Crystal & Symmetry & Case & Theory & Remark & Result & lab value \\
\hline
Au2ZnSnSeTe3 & Cm & - & GGA-PBEsol & - & volumetric mass density 7.317 g/cm³; mean NN distance 2.593 Å; a-axis lattice constant 8.719 Å; unit-cell parameter b 8.753 Å; unit-cell parameter c 7.562 Å; angle β between the conventional lattice vectors a and c 125.1 degrees & - \\
Co$_3$Al & Fm$\bar{3}$m, #225 & - & r2SCAN meta-GGA & - & volumetric mass density 7.50 g/cm³; cohesive energy 4.65 eV per atom; total density of states (TDOS) at E$_F$ 0.71 per eV per atom & - \\
Mn4Ir3Al & P4/mmm & - & r2SCAN meta-GGA & - & volumetric mass density 12.36 g/cm³; energy above the convex hull of competing phases 38 meV/atom; cohesive energy 5.27 eV per atom; total density of states (TDOS) at E$_F$ 0.19 per eV per atom & - \\
a-As$_{0.08}$Te$_{0.27}$Se$_{0.65}$ & - & - & r²SCAN+rVV10 & a learned potential made the glass & gravimetric density 4.776 g/cm³; E 14.861 GPa; average coordination number 2.132; average bond distance 2.505 Å; formation energy 0.071 eV per atom & - \\
La4Bi3Te & I4/mmm & - & r²SCAN+rVV10 & - & volumetric mass density 7.62 g/cm³; energy above the convex hull of competing phases -1 meV/atom; cohesive energy 4.85 eV per atom; total density of states (TDOS) at E$_F$ 0.30 per eV per atom & - \\
SrCo$_2$GeO$_6$ & P2$_1$/c, #14 & - & r²SCAN+U & - & volumetric mass density 5.04 g/cm³; energy above the convex hull of competing phases 73 meV/atom & - \\
Si$_2$BP & Pmm2, #25 & - & r2SCAN meta-GGA & - & volumetric mass density 2.61 g/cm³; energy above the convex hull of competing phases 187 meV/atom; cohesive energy 4.78 eV per atom & - \\
SnGeP$_2$ & I$\bar{4}$2d, #122 & - & r2SCAN meta-GGA & - & volumetric mass density 4.621 g/cm³; mean NN distance 2.457 Å; a-axis lattice constant 6.596 Å; unit-cell parameter c 8.368 Å; average nearest-neighbor distance at the 4-coordinate Sn site 2.797 Å & - \\
amorphous Si85Ti15 oxide & - & - & r²SCAN+rVV10 & a learned potential made the glass & specific mass 2.34 g/cm³ & - \\
ZnGeSiO$_5$ & P1, #1 & - & r2SCAN meta-GGA & - & volumetric mass density 4.47 g/cm³; energy above the convex hull of competing phases 41 meV/atom; cohesive energy 5.23 eV per atom & - \\
a-Ge$_{0.2}$As$_{0.24}$S$_{0.56}$ & - & - & a learned potential & - & specific mass 2.964 g/cm³; number density n 35.38 atoms/nm³; average coordination number 2.646 & - \\
Sr$_2$SnO$_4$ & P4$_2$/ncm, #138 & - & r²SCAN+rVV10 & - & volumetric mass density 5.77 g/cm³; energy above the convex hull of competing phases -9 meV/atom; cohesive energy 5.40 eV per atom & - \\
Ba3Sc2Cr2P2O5 & I4/mmm & - & r2SCAN meta-GGA & - & volumetric mass density 5.10 g/cm³; energy above the convex hull of competing phases -16 meV/atom; cohesive energy 5.54 eV per atom; total density of states (TDOS) at E$_F$ 0.21 per eV per atom & - \\
LaMg$_2$MnGaP$_4$ & Cm, #8 & - & r²SCAN+rVV10 & - & volumetric mass density 3.62 g/cm³; energy above the convex hull of competing phases 105 meV/atom; cohesive energy 4.00 eV per atom & - \\
Y$_3$InO$_6$ & R$\bar{3}$, #148 & - & r²SCAN+rVV10 & - & volumetric mass density 5.52 g/cm³; energy above the convex hull of competing phases 9 meV/atom; cohesive energy 6.69 eV per atom & - \\
amorphous In69Sn19W7Mg5 oxide & - & - & r²SCAN+rVV10 & a learned potential made the glass & specific mass 6.64 g/cm³ & - \\
NbGa$_3$B$_2$ & P$\bar{1}$, #2 & - & r2SCAN meta-GGA & - & volumetric mass density 6.24 g/cm³; energy above the convex hull of competing phases 52 meV/atom; cohesive energy 4.88 eV per atom; total density of states (TDOS) at E$_F$ 0.20 per eV per atom & - \\
MgO$_2$ & Pbca, #61 & - & r2SCAN meta-GGA & - & volumetric mass density 3.28 g/cm³; energy above the convex hull of competing phases 136 meV/atom; cohesive energy 4.32 eV per atom & MgO2 (Pa-3): density = 3.3 g/cm³, cohesive energy = 303.6 kcal/mol (single crystal, atomization enthalpy at 298.15 K) \\
a-Ta$_{0.75}$Ti$_{0.25}$O$_{2.38}$ & - & - & r²SCAN+rVV10 & a learned potential made the glass & gravimetric density 6.880 g/cm³; E 97.395 GPa; average coordination number of the cations 5.602; average bond distance 1.949 Å; formation energy -3.087 eV per atom & - \\
MnNiAl$_4$ & P1, #1 & treated as non-magnetic & r2SCAN meta-GGA & - & volumetric mass density 4.73 g/cm³; cohesive energy 3.95 eV per atom; total density of states (TDOS) at E$_F$ 0.546 per eV per atom & - \\
Pt3TeSe2 & P-3m1 & - & rev-vdW-DF2 & - & volumetric mass density 11.50 g/cm³; energy above the convex hull of competing phases 48 meV/atom; total density of states (TDOS) at E$_F$ 0.54 per eV per atom & - \\
RbAgSnBi$_2$ & Pnma, #62 & treated as non-magnetic & r2SCAN meta-GGA & - & volumetric mass density 6.73 g/cm³; cohesive energy 2.43 eV per atom; total density of states (TDOS) at E$_F$ 0.098 per eV per atom & - \\
KNaLiP7 & P212121 & - & r2SCAN meta-GGA & - & volumetric mass density 1.85 g/cm³; energy above the convex hull of competing phases 33 meV/atom; cohesive energy 3.15 eV per atom & - \\
a-Ga$_{0.05}$Ge$_{0.26}$As$_{0.17}$Se$_{0.52}$ & - & - & r²SCAN+rVV10 & a learned potential made the glass & gravimetric density 4.535 g/cm³; E 24.911 GPa; average coordination number 2.847; average bond distance 2.423 Å; formation energy -0.173 eV per atom & - \\
Ag$_2$GeO$_3$ & P2$_1$2$_1$2$_1$, #19 & - & r2SCAN meta-GGA & - & volumetric mass density 6.50 g/cm³; energy above the convex hull of competing phases 15 meV/atom; cohesive energy 4.00 eV per atom & - \\
a-Hf$_{0.74}$Al$_{0.17}$Si$_{0.09}$O$_{1.92}$ & - & - & r²SCAN+rVV10 & a learned potential made the glass & specific mass 8.06 g/cm³ & - \\
Ca$_3$Ni$_4$Sn$_4$ & I$\bar{4}$3m, #217 & - & r2SCAN meta-GGA & - & volumetric mass density 5.99 g/cm³ & - \\
RhNbF$_8$ & P222$_1$, #17 & - & r²SCAN+rVV10 & - & volumetric mass density 4.70 g/cm³; energy above the convex hull of competing phases 13 meV/atom; cohesive energy 4.71 eV per atom & - \\
KTcAs & P4/nmm, #129 & - & r2SCAN meta-GGA & - & volumetric mass density 4.03 g/cm³; energy above the convex hull of competing phases 60 meV/atom; cohesive energy 3.67 eV per atom; total density of states (TDOS) at E$_F$ 0.55 per eV per atom & - \\
In$_5$Te & Cmmm, #65 & - & r2SCAN meta-GGA & - & volumetric mass density 6.85 g/cm³ & - \\
Cu$_3$Ga & Pmmn, #59 & - & r2SCAN meta-GGA & - & volumetric mass density 8.91 g/cm³; energy above the convex hull of competing phases -3 meV/atom; cohesive energy 3.73 eV per atom; total density of states (TDOS) at E$_F$ 0.30 per eV per atom & - \\
CuHgPCl & I4$_1$/amd, #141 & - & r²SCAN+rVV10 & - & volumetric mass density 5.11 g/cm³; energy above the convex hull of competing phases 161 meV/atom; cohesive energy 2.71 eV per atom & - \\